First-principles data

compound  space group  theory  result
MnPt8  I4/mmm  r2SCAN  magnitude of the Mn spin magnetic moment with spin-orbit coupling 4.03 μ_B; magnitude of the Pt spin magnetic moment with spin-orbit coupling 0.13 μ_B; total m_s (with SOC) 5.07 μB per formula unit
monoclinic CoGe  C2/m  r2SCAN  ΔE_f -0.1 eV per atom
Fe₅Ir₃  #65  r2SCAN  bulk modulus B 237 GPa
Bi₂MgMnO₆  #14  r2SCAN+U shifted to the HSE06 gap  calculated offset of the absorption onset above the band gap 0.35 eV; photon energy hν at the 10 per micron onset of direct absorption 3.58 eV; direct optical absorption coefficient α at λ = 589 nm 0.00 per μm; ideal solar cell efficiency for a 0.5 μm thick absorber with direct absorption only 6.5 %
Mg4In4SiTe12  I-4  HSE06  calculated minimum vertical gap between the valence and conduction bands 1.62 eV
MnZn₆Al  #123  r2SCAN  ρλ along the worst axis 19.2 ×10⁻¹⁶ Ω m²
SrGa₂Se₂S₂  #66  r2SCAN+rVV10  average phonon frequency of the Sr atoms 102 cm⁻¹; average phonon frequency of the Ga atoms 182 cm⁻¹; average phonon frequency of the Se atoms 148 cm⁻¹; average phonon frequency of the S atoms 243 cm⁻¹
BaAu₂Se₂  #141  r2SCAN+rVV10  volume per atom 29 Å^3/atom